Calculated properties

LaSc₂Ag₂ in P4/mbm, no. 127 by r²SCAN → cell volume 240.0 Å³, number of formula units Z 2
Al₃GaPN₃ in P6₃mc, no. 186 by PBE → conventional cell volume 208.9 Å³, number of atoms in the cell 16
Cs2Li4PSb in Pmm2 by PBEsol+D3(BJ)+SOC → unit cell volume 203.7 Å³, number of atoms in the cell 8, volume per atom 25.46 Å³
szomolnokite (FeSO₄·H₂O) in C2/c, no. 15 by LAK → conventional cell volume (Z = 4) 366.8 Å³, volume per atom 10.19 Å³
ordered Hg₀.₄Cd₀.₆S₀.₈Te₀.₂ in R3m, no. 160 by r²SCAN → volume of the unit cell (hexagonal axes) 823.7 Å³, number of atoms in the cell 30, volume per atom 27.46 Å³
Mn5Ge in P-1 by r²SCAN → unit-cell volume 85.80 Å³, number of formula units Z 1
Ga2O in P-3m1 by r²SCAN → unit cell volume 84.30 Å³, number of formula units Z 2, volume per atom 14.05 Å³
Sr₂MgBN₃ in P4/mmm, no. 123 by PET-OMAD-S (machine-learned potential) → unit-cell volume 108.4 Å³, number of atoms in the cell 7, volume per atom 15.49 Å³
ordered W₂Ga₀.₅Al₀.₅C in P6̄m2, no. 187 by MACE-MPA-0 (machine-learned potential) → unit cell volume 105.3 Å³, number of atoms in the cell 8
LiB₃CO₃ in C2, no. 5 by r²SCAN → volume of the unit cell 236.8 Å³, number of atoms in the cell 32, volume per atom 7.400 Å³
CaCu5-type LaCo5 in P6/mmm by r²SCAN → conventional cell volume 87.98 Å³, number of atoms in the cell 6, volume per atom 14.66 Å³
ordered In₂Se₁.₅S₁.₅ in Cm, no. 8 by HSE06+D3(BJ) → unit cell volume (20 atoms) 466.4 Å³
In₂SiO₅ in Pnma, no. 62 by PBEsol → unit cell volume (32 atoms) 430.1 Å³
AgLaPt in P4/nmm, no. 129 by r2SCAN+SOC → volume of the conventional unit cell (Z = 2) 136.2 Å³
SnAl₂HfO₆ in P4/mmm, no. 123 by AM05 → unit-cell volume 99.74 Å³, number of formula units Z 1, volume per atom 9.974 Å³
LaZn₃Si in I4mm, no. 107 by r²SCAN → unit cell volume (10 atoms) 187.4 Å³
Ta₂Pd in I4/mcm, no. 140 by optB86b-vdW → volume of the unit cell 207.0 Å³, number of atoms in the cell 12
Tl2MnSnCl6 in R-3 by r²SCAN (remark: not the ground state) → conventional cell volume (hexagonal axes, Z = 3) 855.4 Å³, volume per atom 28.51 Å³
RbPbCl3 in P63/mmc by r2SCAN+rVV10 → conventional cell volume 372.0 Å³, number of formula units Z 2, volume per atom 37.20 Å³
NiWSiO₆ in P1, no. 1 by r2SCAN+U → cell volume (72 atoms) 828.7 Å³
MgAg₂SnTe₄ in Aem2, no. 39 by PBEsol → unit cell volume (32 atoms) 1046 Å³
Nb2WGe6 in C222 by LDA → cell volume V 273.4 Å³, number of atoms in the cell 18, volume per atom 15.19 Å³
Ba₂ScSnO₆ in Fm3̄m, no. 225 by PET-OMAD-S (machine-learned potential) → unit-cell volume 567.8 Å³, number of atoms in the cell 40, volume per atom 14.20 Å³
V₈FeCoZn₂ in I4/mmm, no. 139 by r²SCAN (remark: doubtful) → unit cell volume (Z = 2) 317.8 Å³
Ru₂ZrSn in Fm3̄m, no. 225 by r²SCAN → cell volume (16 atoms) 266.4 Å³, volume per atom 16.65 Å³
Ba2CoGe in Cm by HSE06 (remark: doubtful) → conventional cell volume 319.8 Å³, number of atoms in the cell 8, volume per atom 39.98 Å³
zinc-blende CdTe by r²SCAN → unit cell volume (8 atoms) 282.1 Å³, volume per atom 35.26 Å³
fcc Co by PBEsol → conventional cell volume (4 atoms) 41.56 Å³
Ag₃CuAu₈ in C222, no. 21 by r²SCAN → conventional cell volume (24 atoms) 471.7 Å³
TiNb₂B₄ in Immm, no. 71 by PBEsol → unit cell volume 140.3 Å³, number of atoms in the cell 14
AgZn₂AlTe₄ in I4̄, no. 82 by HSE06+D3 → volume of the unit cell (Z = 2) 453.8 Å³
TiWSi₄ in F222, no. 22 by PBEsol → unit-cell volume (24 atoms) 324.7 Å³, volume per atom 13.53 Å³